DFT results

We ran PET-OMAD-S (machine-learned potential) on CuRbCs$_4$Sb$_2$ (R-3m) and found that its cell volume (hexagonal axes) is 1004 Å³ and its number of atoms in the cell is 24. When NiPd3Te4 (I-42m) is calculated with r2SCAN+rVV10, the unit-cell volume (Z = 2) is 353.9 Å³. We ran DFT-PBEsol on ZnAgCr$_4$Te$_8$ (F-43m) and found that its unit cell volume (56 atoms) is 1426 Å³. When AuNbGe (Pnma) is calculated with DFT-r2SCAN, the volume of the unit cell is 205.2 Å³, the number of atoms in the cell is 12 and the volume per atom is 17.10 Å³. We ran DFT-PBEsol on Ga6AlP3As4 (R3m) and found that its volume of the unit cell (hexagonal axes) is 906.1 Å³, its number of atoms in the cell is 42 and its volume per atom is 21.57 Å³. When Ti2Sn (P63/mmc) is calculated with r2SCAN+SOC, the volume of the conventional unit cell (6 atoms) is 108.9 Å³. We ran DFT-r2SCAN on Cu2InGaS4 (I-4) and found that its unit cell volume is 317.9 Å³ and its number of formula units Z is 2. We ran DFT-PBEsol on Ni$_2$CoFe (R3m) and found that its unit cell volume (hexagonal axes, 24 atoms) is 258.5 Å³. When HfGe$_2$ (Cmcm) is calculated with vdW-DF3-opt2, the cell volume V (12 atoms) is 211.6 Å³. We ran DFT-r2SCAN on TaMn$_2$Cu$_3$Rb$_6$Se$_4$S$_8$ (Fddd) and found that its unit-cell volume (Z = 8) is 5418 Å³. When VTiW$_2$O$_8$ (Cmmm) is calculated with DFT-PBEsol (remark: not the ground state; doubtful), the unit cell volume is 253.8 Å³ and the number of atoms in the cell is 24. When Dy3MgBi4 (R3m) is calculated with DFT-r2SCAN, the unit cell volume (hexagonal axes, Z = 6) is 1469 Å³ and the volume per atom is 30.61 Å³. We ran AFQMC on cubic ZnTe and found that its cell volume V is 225.4 Å³ and its number of atoms in the cell is 8. When AcAs (Fm-3m) is calculated with DFT-HSE06, the conventional cell volume is 265.6 Å³ and the number of formula units Z is 4. We ran DFT-PBEsol on BaAuIn2Ge (I4mm) and found that its cell volume is 251.6 Å³ and its number of atoms in the cell is 10. We ran PET-MAD-S 1.6 (machine-learned potential) on Cu$_2$PdTi$_2$ (P4/nmm) and found that its cell volume V (10 atoms) is 142.1 Å³. We ran DFT-r2SCAN on Ni$_4$GeSi$_3$ (Pmn2$_1$) and found that its unit cell volume (16 atoms) is 196.0 Å³. We ran r2SCAN+D3(BJ) on GaAgP$_2$S$_6$ (C2) and found that its unit cell volume is 408.6 Å³ and its number of atoms in the cell is 20. When MnCaO$_3$ (Pnma) is calculated with MACE-MPA-0 (machine-learned potential) (remark: not the ground state), the volume of the unit cell (20 atoms) is 218.7 Å³ and the volume per atom is 10.93 Å³. When HfPdBi$_2$Se$_6$ (P3) is calculated with r2SCAN+rVV10, the cell volume V is 2141 Å³, the number of atoms in the cell is 80 and the volume per atom is 26.76 Å³. We ran N12 on Mg$_2$SrNSb (P4/mmm) and found that its unit cell volume is 99.30 Å³ and its number of formula units Z is 1. We ran DFT-r2SCAN on MgRu8Ga23 (Cm) and found that its unit cell volume (64 atoms) is 1126 Å³. When KLiTa2O6 (R32) is calculated with DFT-PBE, the volume of the conventional unit cell (hexagonal axes) is 368.0 Å³ and the number of formula units Z is 3. We ran DFT-r2SCAN on Al$_2$Si$_2$O$_7$ (Fd-3m) and found that its conventional cell volume is 726.4 Å³ and its number of formula units Z is 8.